| compound | symmetry | case | theory | remark | result |
|---|---|---|---|---|---|
| AuZn5 | P-62m | P = 2.5 GPa | DFT-HSE06 | - | lowest ω_opt(Γ) (< 0 if imaginary) 91.54 cm^-1 |
| C14H24Cl12MnN8Nb6 | Fm-3m | - | r2SCAN+rVV10 | - | C11 59.6 GPa; C12 17.2 GPa; C44 5.7 GPa |
| Cu2CdSnSe2S2 | Fmm2 | In atom occupying a Cd lattice site, growth conditions giving the lowest defect formation energy | r2SCAN with HSE06 band edges | - | E_form at the VBM (q = +1) -0.33 eV; E_form at the VBM (q = 0) 0.51 eV |
| NZP-type RbZr2(PO4)3 | - | - | DFT-r2SCAN | - | shortest P–O distance 1.53 Å; shortest Zr–O distance 2.08 Å; shortest Rb–O distance 2.95 Å |
| ZnV2O6 | C2 | (100) in-plane biaxial strain of +0.75% | DFT-PBEsol | - | lowest ω_opt(Γ) (< 0 if imaginary) 59.64 cm^-1; mean electronic dielectric constant ε_∞ 4.548; directionally averaged long-wavelength refractive index 2.132 |
| PdPtF6 | R-3 | - | DFT-r2SCAN | - | computed energy band gap 1.54 eV |
| Ag2InGaS4 | I-4 | Ag vacancy, site 2c at 0 0.5 0.25, in the growth that favours it most | r2SCAN with HSE06 band edges | - | ΔH_f (E_F = E_VBM + E_g/2) 0.38 eV |
| CsIn3 | I-4m2 | - | r2SCAN + spin-orbit coupling | - | SOC-induced valence-band spin splitting 57 meV; SOC-induced conduction-band spin splitting 27 meV |
| InMo6Se4S4 | P1 | - | DFT-r2SCAN | - | centroid of the occupied Se 4p PDOS (E_F = 0) -3.42 eV; sulfur 3p occupation number per atom 4.5; centroid of the occupied S 3p PDOS (E_F = 0) -3.89 eV |
| Ba2HfO4 | I4/mmm | Nb atom occupying a Hf lattice site | DD-RSH-CAM | - | (+/0) defect level above the top of the valence band 4.36 eV; (+/0) defect level below the bottom of the conduction band 1.73 eV; (0/-) defect level above the top of the valence band 5.29 eV; (0/-) defect level below the bottom of the conduction band 0.80 eV; (-/2-) defect level above the top of the valence band 5.86 eV; (-/2-) defect level below the bottom of the conduction band 0.23 eV |
| HfTiPd2Ge4 | P4mm | - | DFT-r2SCAN | - | E_form -0.48 eV/atom |
| BaAg4Ga2 | Cmmm | - | DFT-r2SCAN | - | resistivity–mean free path product along the worst axis 16.7 ×10⁻¹⁶ Ω m² |
| Cs2Ag2ZrTe4 | C222 | temperature: 300 K | r2SCAN+rVV10 | - | heat-carrier mean free path (median) 20 nm; median speed of heat-carrying phonons 1.3 km/s; median relaxation time of heat-carrying phonons 14 ps |
| YCoIr4 | Cmmm | P = 5 GPa | DFT-r2SCAN | - | cell volume per atom 16.0 Å^3/atom |
| rhombohedral AgBiSe2 | R-3m | Ag vacancy defect | r2SCAN with HSE06 band edges | - | (0/-) defect level above the top of the valence band 0.00 eV; (0/-) defect level below the bottom of the conduction band 0.72 eV |
| HfPt9In2 | P4/mmm | - | DFT-r2SCAN | - | bare Drude plasma energy 3.63 eV; smallest principal value of unscreened ħω_p 3.45 eV; energy of the lowest-lying plasmon 23.17 eV; fraction of incident sunlight absorbed by an opaque specimen 41 %; visible light transmission (VLT) through a 10 nm film 11 %; spectral width of the indefinite-permittivity range 0.00 eV |
| ordered LaTe0.75S0.25 | R-3m | - | r2SCAN+rVV10 | - | volume-specific absorption cross-section σ_abs/V of a small sphere in H₂O (400–700 nm) 20 μm²/μm³; volume-specific absorption cross-section σ_abs/V of a small sphere in H₂O (700–1350 nm) 21 μm²/μm³ |
| ordered Ba0.25Sr0.75Ag | Pm | neutral Ba vacancy defect | DFT-r2SCAN | - | net magnetic moment of the vacancy supercell relative to the pristine supercell 0.00 μ_B |
| Ti4Ta2Sn3C3 | C2/c | - | DFT-r2SCAN | - | titanium 3d occupation number per atom 2.9; centroid of the occupied Ti 3d PDOS (E_F = 0) -2.68 eV; tantalum 5d occupation number per atom 4.0; centroid of the occupied Ta 5d PDOS (E_F = 0) -3.51 eV; tin 5s occupation number per atom 1.4; centroid of the occupied Sn 5s PDOS (E_F = 0) -8.08 eV |
| FeNi3 | P4/mmm | - | DFT-r2SCAN | - | bare Drude plasma energy 6.94 eV; smallest principal value of unscreened ħω_p 6.24 eV; energy of the lowest-lying plasmon 11.70 eV; Q_LSP (−ε′/ε″) at 633 nm 0.34; fraction of incident sunlight absorbed by an opaque specimen 30 %; visible light transmission (VLT) through a 10 nm film 17 % |
| Ruddlesden-Popper Ba2ZrO4 | I4/mmm | H interstitial, growth conditions giving the lowest defect formation energy | r2SCAN with HSE06 band edges | - | E_form at the VBM (q = +1) -1.71 eV; E_form at the VBM (q = -1) 4.82 eV |
| largely disordered Ba/amorphous ZrO2, interfacial oxygen 4.5 nm⁻² | - | - | DFT-r2SCAN | a learned potential made the glass | separated-electrode WF 2.625 eV |
| Pd2Si–Ga2AsSb(001) interface | - | - | r2SCAN with HSE06 band edges | this method failed a lab check: a barrier's change between two contacts on one III–V crystal; this method failed a lab check: a barrier's change between two nitrides or other such compounds on Si or Ge | Schottky barrier Φ_n 0.16 eV; Schottky barrier Φ_p 0.26 eV |
| K2Sb(CO3)(PO4) | P2_1/m | - | DFT-r2SCAN | - | vibrational free energy at 50 K 83 meV/atom; vibrational free energy at 100 K 81 meV/atom; vibrational free energy at 200 K 68 meV/atom; vibrational free energy at 298 K 49 meV/atom; vibrational free energy at 600 K -44 meV/atom; vibrational free energy at 1000 K -220 meV/atom |